DFT results

quadruple perovskite Cu3EuMn4O12 / r2SCAN+U / per-atom electron population of the occupied Eu(5d) states: 1.1 / europium 5d band centre (filled states only, Fermi level at zero): -4.44 eV / per-atom electron population of the occupied Eu(4f) states: 6.3 / europium 4f band centre (filled states only, Fermi level at zero): -1.20 eV / per-atom electron population of the occupied Cu(3d) states: 9.2 / copper 3d band centre (filled states only, Fermi level at zero): -4.20 eV
K7Fe5S10 (C2/c) / r2SCAN+rVV10 / hull distance: 4 meV per atom / E_coh: 3.92 eV/atom / density: 2.64 g cm⁻³
Ba2HfS2Se2 (I4/mmm, No. 139), at 300 kelvin / r2SCAN+rVV10 / median mean free path of heat carriers: 13 nm / median group velocity vg of the heat carriers: 2.2 km/s / median lifetime of the phonons responsible for heat conduction: 7.7 ps
InNSc2V (P4/mmm, No. 123) / r²SCAN / distance between the nearest vanadium and nitrogen atoms: 2.08 Å / distance between the nearest scandium and nitrogen atoms: 2.22 Å / distance between the nearest scandium and indium atoms: 3.04 Å
NaCeSe4 (P4/nbm) / r2SCAN+rVV10 / magnetic moment per atom: 0.17 μ_B/atom
FeSi64 (1 1 0) (P-43m, No. 215), terminated by 16 Si over 16 Si and 16 Si and, on the other side, terminated by FeSi16 over 16 Si / r²SCAN / mean surface excess energy per unit area: 1.63 J m-2 / isotropic part of the mean tensile surface stress: 0.8 N/m
Ag2Nb4O11 (10-14) (R-3c, No. 167), terminated by 2 O over Nb2O and, on the other side, terminated by O over Ag / r²SCAN / mean surface excess energy per unit area: 0.85 J m-2 / isotropic part of the mean tensile surface stress: 1.5 N/m
MnNi9In2 (P4/mmm) / r²SCAN / magnetic moment per atom: 0.62 μ_B/atom
AsPPt (P213, No. 198) / HSE06 + spin-orbit coupling / S (undoped, 600 K): 124 uV/K / S (undoped, 900 K): 199 uV/K
AsKO8P2 (P-3, No. 147) / r²SCAN / heat of formation: -2.06 eV/atom
Au2La5Si2 (Cmce, No. 64) / r²SCAN / La 5d projected DOS at the Fermi level (states/eV per La atom): 1.08 / La 4f projected DOS at the Fermi level (states/eV per La atom): 0.098 / Au 5d projected DOS at the Fermi level (states/eV per Au atom): 0.066 / Si 3p projected DOS at the Fermi level (states/eV per Si atom): 0.31
AgCs3K2Sb2 (R-3m, No. 166) / r2SCAN+rVV10 / mh* (ab plane): 2.2 m_e / hole effective mass along [001]: 1.1 m_e
C15H13BrN2 (P-1, No. 2) / r2SCAN+rVV10 / Pugh ratio (K/G): 2.53 / longitudinal acoustic velocity: 3.15 km/s / shear-wave speed cs: 1.60 km/s / mean sound velocity vm: 1.80 km/s / Debye temperature (ΘD): 251 K / minimum phonon thermal conductivity: 0.78 W/m·K
HoPdSn (Pnma) / r²SCAN / Re(ε) at 633 nm: 0.14 / imaginary permittivity ε″ at 633 nm: 14
BiBr6CsLi2 (R-3, No. 148), lithium-site palladium, on 1 of 6 sublattice sites / GGA-PBEsol / lattice constant a: 6.901 Å / lattice parameter c: 25.93 Å / ⟨d⟩ from the doped site to its 6 NNs: 2.832 Å / volume change per atom: 0.084 %
EuO4Sb (P21/c, No. 14) / r²SCAN / Pugh ratio (K/G): 2.30 / longitudinal acoustic velocity: 5.78 km/s / shear-wave speed cs: 3.03 km/s / mean sound velocity vm: 3.39 km/s / Debye temperature (ΘD): 430 K / minimum phonon thermal conductivity: 1.2 W/m·K
Rh2ScZr2 (Cmcm, No. 63) / r²SCAN / net magnetization: 0.038 T / P(EF): -6 %
NTa (I41md, No. 109), (001)-plane biaxial strain: +2.4% / HSEsol / calculated bandgap energy: 1.10 eV [measured: unstrained NTa (ε, hexagonal B35): band gap 0 eV (a metal, no gap)]
PdPt6V (P4/mmm, No. 123), neutral platinum vacancy (next to 8 Pt and 4 V), cell size N_atoms = 32 / r²SCAN / avg. 1NN radial relaxation around the defect (+ outward, − inward): -0.082 Å / maximum change in position of a host atom: 0.104 Å
AsGaIn2Sb2 (P3m1, No. 156), (0001) plane strained biaxially by +1.5%, remaining dimensions unchanged / GGA-PBEsol (remark: without LO-TO splitting) / highest-frequency Γ mode without LO–TO splitting: 204 1/cm
BCaCo3Cu (P6/mmm, No. 191) / PBEsol+DMFT / largest paramagnetic-state d-shell local moment at long times: 0.514 Bohr magnetons / largest instantaneous d-shell magnetic moment: 1.460 Bohr magnetons / mass enhancement m*/m: 1.938
Li3Ba2USe6 (C2/m) / HSE / calculated minimum direct energy gap: 2.18 eV
Ba2O7Si2Zn (0 1 0) (C2/c, No. 15), terminated by 2 Ba over 2 O, from the bulk band edges / r²SCAN / surface ionisation energy: 3.91 eV
BaS2Sn2 (01-11) (P-3m1, No. 164) / r2SCAN+rVV10 (remark: perhaps lowered by a distortion) / specific surface energy: 0.51 J m-2